DFT results

1. monoclinic LaAu<sub>3</sub>Ge in Cm, no. 8: DFT (r2SCAN) shortest Au–Ge bond length 2.46 Å, shortest La–Au bond length 3.29 Å
2. TiCr2AlC2 in P63/mmc, at 10 GPa: hybrid DFT (HSE06) theoretical energy gap 0.0 eV
3. orthorhombic Mn<sub>3</sub>Co<sub>2</sub>Ni<sub>7</sub> in Pmmm, no. 47, pressurized to 4 GPa: MEAM (force field) volume 11 A^3/atom
4. Ag4Cd5Al in P4/mmm: DFT-PBEsol (remark: doubtful) density of states N(E) averaged over approximately E<sub>F</sub> ± 0.2 eV 0.315 states/eV per atom
5. cubic GaMo<sub>4</sub>S<sub>8</sub>: vdW-DF3-opt2 Mo spin moment 0.15 Bohr magnetons
6. trigonal Pt<sub>17</sub>MoO<sub>36</sub> in P-3m1, no. 164: optB86b-vdW formation energy -0.6 eV per atom
7. orthorhombic Ti<sub>3</sub>AuC in Cmcm, no. 63, Si<sub>C</sub> center, 1 of 6 replaced: r2SCAN+SOC density of states N(E) averaged over approximately E<sub>F</sub> ± 0.4 eV 0.726 states/eV per atom
8. ClI in P21/c: r2SCAN+D3(BJ) lowest ω<sub>opt</sub>(Γ) (< 0 if imaginary) 19.23 cm^-1
9. pyrochlore La2Hf2O7 in Fd-3m: G0W0 with the Bethe-Salpeter equation (from r2SCAN) theoretical optical energy gap from BSE on top of G0W0 6.04 eV, lowest direct excitonic transition energy from G₀W₀ and the Bethe–Salpeter equation 6.04 eV, theoretical electron–hole binding energy counted in the optical gap E<sub>opt</sub> 0.43 eV; vs experiment: La2Hf2O7 (Fd-3m): band gap 5.6 eV (film, photoconductivity)
10. rhombohedral Sr<sub>3</sub>Ag<sub>2</sub>Al<sub>7</sub> in R-3m, no. 166: DFT (r2SCAN) ε<sub>1</sub> at 633 nm -7.1, ε″(633 nm) 19
11. HfVO4F in C2/m, electrons: HSE06 + SOC highest power factor normalised by the relaxation time at 300 K 5.6 ×10¹⁰ W/(m K² s), highest power factor normalised by the relaxation time at 600 K 13 ×10¹⁰ W/(m K² s), highest power factor normalised by the relaxation time at 900 K 19 ×10¹⁰ W/(m K² s)
12. YNiF6 in P-1: r2SCAN+U mass density 4.02 g/cc
13. monoclinic Ba<sub>2</sub>SrCaS<sub>4</sub> in P2/m, no. 10: r2SCAN+rVV10 energy separation ΔE to the next valence band 0.00 eV
14. monoclinic Cs<sub>2</sub>PuI<sub>2</sub>Br<sub>4</sub> in C2/m, no. 12: r2SCAN+U formation energy -1.8 eV per atom
15. tetragonal MnAu<sub>3</sub>Zn<sub>2</sub> in P4/mmm, no. 123: DFT (r2SCAN) (remark: metallic, and in good metals electrons carry most of the heat) bulk/shear modulus ratio 5.19, longitudinal speed of sound 3.48 km s⁻¹, transverse sound velocity 1.36 km s⁻¹, mean sound speed 1.54 km s⁻¹, Debye temperature 183 K, κ<sub>min</sub> 0.54 W/m·K
16. CdLaAu2Zn2 in P-3m1, +2.25% uniaxial strain along [11-20]: BLYP density of states N(E) averaged over approximately E<sub>F</sub> ± 0.2 eV 0.545 states/eV per atom
17. monoclinic GeSiS<sub>3</sub> in P2<sub>1</sub>/c, no. 14, V<sub>S</sub> center, at (0.51, 0.74, 0.8) on a 4e lattice site: DD-RSH-CAM (remark: further charges may be stable) ε(2+/0) − E<sub>v</sub> 1.49 eV, E<sub>c</sub> − ε(2+/0) 1.78 eV, ε(0/2-) − E<sub>v</sub> 2.50 eV, E<sub>c</sub> − ε(0/2-) 0.77 eV
18. cubic Pd<sub>2</sub>AgZn in Fm-3m, no. 225, pressurized to 16 GPa: PET-OMAD-S (machine-learned potential) lowest ω<sub>opt</sub>(Γ) (< 0 if imaginary) 180.3 cm^-1
19. orthorhombic Zr<sub>4</sub>RhCu in Cmmm, no. 65, using the Ti<sub>4</sub>RhCu cell parameters: DFT-PBEsol density of states N(E) averaged over approximately E<sub>F</sub> ± 0.2 eV 0.441 states/eV per atom
20. CdZnTeSe in R3m: r2SCAN+rVV10 stiffness coefficient c<sub>11</sub> 74.5 GPa, stiffness coefficient c<sub>12</sub> 34.8 GPa, stiffness coefficient c<sub>13</sub> 35.1 GPa, stiffness coefficient c<sub>33</sub> 95.6 GPa, stiffness coefficient c<sub>44</sub> 16.0 GPa, stiffness coefficient c<sub>14</sub> -6.7 GPa
21. triclinic C<sub>14</sub>H<sub>13</sub>N<sub>3</sub>O<sub>2</sub> in P-1, no. 2: r2SCAN+rVV10 2p-projected electron count per N site in the occupied bands 3.7, normalized first moment of the occupied N 2p projected density of states about the VBM -3.40 eV
22. CdZnGeO4 in P2/m: hybrid DFT (HSE06) theoretical energy gap 2.6 eV
23. Ba2Sn in Pnma, (001) surface: DFT (r2SCAN) (remark: on (001), O next to Ba, H to Ba and Sn) kinetic barrier to dissociation of surface-bound H<sub>2</sub>O with the r2SCAN meta-GGA 0.04 eV, E<sub>FS</sub>(H<sub>2</sub>O dissociation, adjacent fragments, r²SCAN) -2.05 eV, transition-state (TS) energy for H<sub>2</sub>O splitting at the r2SCAN level -0.856 eV
24. monoclinic Sr<sub>6</sub>RhAu in C2/m, no. 12: r2SCAN+rVV10 stiffness coefficient c<sub>44</sub> 7.3 GPa, stiffness coefficient c<sub>55</sub> 14.7 GPa, stiffness coefficient c<sub>66</sub> 7.1 GPa, stiffness coefficient c<sub>15</sub> -5.0 GPa, stiffness coefficient c<sub>25</sub> 1.8 GPa, stiffness coefficient c<sub>35</sub> -2.9 GPa
25. Hf5Si3 in P63/mcm, (10-11) surface, ending in 2 Hf over Si: DFT (r2SCAN) work function 3.5 eV
26. tetragonal CaRuSi<sub>2</sub> in P4/mmm, no. 123: SCAN density of states N(E) averaged over approximately E<sub>F</sub> ± 0.2 eV 0.530 states/eV per atom, average v<sub>F</sub> 3.272 10⁵ m/s
27. trigonal Sc<sub>2</sub>Ge<sub>2</sub>Te<sub>5</sub> in P-3m1, no. 164: DFT (r2SCAN) theoretical minimum vertical gap between the valence and conduction bands 0.86 eV
28. monoclinic Rb<sub>2</sub>BiF<sub>7</sub> in C2/c, no. 15: DFT (r2SCAN) effective mass of electrons 1.40 m0
29. wolframite-type InVO<sub>4</sub>, Zn<sub>V</sub> center, 1 of 4 replaced: HISS (remark: doubtful) theoretical maximum gap around the Fermi energy 1.306 eV
30. orthorhombic AcNiZn<sub>2</sub> in Cmcm, no. 63: DFT (r2SCAN) shear modulus 29 GPa, elastic modulus 78 GPa
31. Na2LaScTe4 in P2/m: r2SCAN+rVV10 E_above_hull 29 meV/atom, E<sub>coh</sub> 4.09 eV per atom, mass density 4.89 g/cc, formation energy with SOC -1.491 eV per atom
32. Ba3AsClBr2 in P4/mmm: hybrid DFT (HSE06) theoretical min. direct gap 1.588 eV, directionally averaged hole effective mass (harmonic mean) 0.371 m0